* KZn2F5 [Cmmm], temperature: 300: Boltzmann equation in PET-MAD (on a structure that the potential relaxed and DFT didn't) free path beyond which half of the heat is carried at 300 K by the Boltzmann equation in a learned potential 6.9 nm
* Rb2LuScO4 [P2/m], temperature: 300: Boltzmann equation in PET-MAD (on a structure that the potential relaxed and DFT didn't) free path beyond which half of the heat is carried at 300 K by the Boltzmann equation in a learned potential 21.1 nm
* FeAsS [P2_1/c], temperature: 300, grain: 50: Boltzmann equation in PET-MAD (on a structure that the potential relaxed and DFT didn't) free path beyond which half of the heat is carried at 300 K by the Boltzmann equation in a learned potential 79.6 nm, mean lattice thermal conductivity in grains of 50 nm at 300 K by the Boltzmann equation in a learned potential 11.4 W/(m K)
* Na2GeO3 [Cmc21], temperature: 300: Boltzmann equation in PET-MAD (on a structure that the potential relaxed and DFT didn't) free path beyond which half of the heat is carried at 300 K by the Boltzmann equation in a learned potential 21.5 nm